Calculations on FeTaO4 in Pmc21 with r2SCAN meta-GGA yield a modulus of rigidity (G) of 67 GPa and an elastic modulus of 177 GPa.
With r2SCAN meta-GGA, we obtain for SrV2O4Se2 in P1 (remark: the magnetic order is undecided) a net magnetic moment μ of 0.2 μ_B/atom.
With r2SCAN meta-GGA, we obtain for Cu3Zn2Ga in P3m1 a ħω_p,a of 3.87 eV, an ω_p (E ∥ b) of 3.87 eV and a c-axis plasma frequency of 4.35 eV.
Calculations on the (110) surface plane of TiNbMoZn in P4mm, no. 99 (4.6 Å thick film) with PBEsol+DMFT yield a largest long-lived d-shell local moment in the paramagnetic state of 0.179 μ_B, a max. instantaneous d moment of 1.780 μ_B and a quasi-particle mass in units of the bare band mass of 1.141.
With r2SCAN meta-GGA, we obtain for KBa3Ti2Nb2O12 in P-4m2 a V/N of 13 Å³/atom.
With r2SCAN+rVV10, we obtain for K5CuAs2 in P63/mmc an electron eff. mass (ab plane) of 0.31 m_0 and a c-axis electron effective mass of 0.20 m_0.
Calculations on MoSbF6 in R-3 with r2SCAN meta-GGA yield an E_f of -2.4 eV atom⁻¹.
Calculations on antimony-121 Mössbauer spectra of LiLaAmSbO₆ in P-1, no. 2 with r2SCAN meta-GGA yield a ⟨δ⟩ relative to InSb of 8.05 mm/s.